1. YTiFe10 (space group Pmmm): r2SCAN Y magnetic moment -0.36 μ_B, Ti magnetic moment -1.25 μ_B